r2SCAN+SOC gives SrCaSe2 (R-3m) a valence split off energy of 0.40 eV, a valence spin splitting of 0.00 meV, a valence spin splitting coefficient α of 0.00 eV Å, a conduction spin splitting of 0.00 meV and a conduction spin splitting coefficient α of 0.00 eV Å.
r2SCAN+SOC gives Ra4CaS5 (R-3m) a valence split off energy of 0.21 eV, a valence spin splitting of 0.00 meV, a valence spin splitting coefficient α of 0.00 eV Å, a conduction spin splitting of 0.00 meV and a conduction spin splitting coefficient α of 0.00 eV Å.
r2SCAN+SOC gives In3AsP2 (Cc) a valence split off energy of 0.18 eV, a valence spin splitting of 0.00 meV and a conduction spin splitting of 0.00 meV.
r2SCAN+SOC predicts that MgScGaS4 (Imma) has a valence split off energy of 0.088 eV, a valence spin splitting of 0.00 meV, a valence spin splitting coefficient α of 0.00 eV Å, a conduction spin splitting of 0.00 meV and a conduction spin splitting coefficient α of 0.00 eV Å.
r2SCAN+SOC predicts that BaCaHfSnO6 (F-43m) has a valence split off energy of 0.018 eV, a valence spin splitting of 0.00 meV and a conduction spin splitting of 0.00 meV.
r2SCAN+SOC predicts that Ba2MgSb2 (Cmc2_1) has a valence split off energy of 0.42 eV, a valence spin splitting of 8 meV, a valence spin splitting coefficient α of 0.28 eV Å, a conduction spin splitting of 0.00 meV and a conduction spin splitting coefficient α of 0.15 eV Å.
r2SCAN+SOC predicts that wurtzite BeTe (P63mc) has a valence split off energy of 0.94 eV, a valence spin splitting of 0.00 meV, a conduction spin splitting of 0.00 meV and a conduction spin splitting coefficient α of 0.17 eV Å.
r2SCAN+SOC predicts that Zn2Si2As3P (C2) has a valence split off energy of 0.23 eV, a valence spin splitting of 4 meV, a valence spin splitting coefficient α of 0.22 eV Å and a conduction spin splitting of 0.00 meV.
r2SCAN+SOC gives BeSnAsP (I212121) a valence split off energy of 0.22 eV, a valence spin splitting of 1 meV, a valence spin splitting coefficient α of 0.11 eV Å and a conduction spin splitting of 6 meV.
r2SCAN+SOC predicts that Mg3ZnS4 (P-43m) has a valence split off energy of 0.073 eV, a valence spin splitting of 0.00 meV and a conduction spin splitting of 0.00 meV.
r2SCAN+SOC predicts that NaSr2YSe4 (P2/m) has a valence split off energy of 0.38 eV, a valence spin splitting of 0.00 meV, a valence spin splitting coefficient α of 0.00 eV Å, a conduction spin splitting of 0.00 meV and a conduction spin splitting coefficient α of 0.00 eV Å.
r2SCAN+SOC gives MgCuP (F-43m) a valence split off energy of 0.035 eV, a valence spin splitting of 0.00 meV and a conduction spin splitting of 0.00 meV.
r2SCAN+SOC gives aluminate sodalite Cd4Al6O12S a valence split off energy of 0.007 eV, a valence spin splitting of 0.00 meV and a conduction spin splitting of 0.00 meV.
r2SCAN+SOC gives wurtzite CuI a valence split off energy of 0.42 eV, a valence spin splitting of 0.00 meV and a conduction spin splitting of 0.00 meV.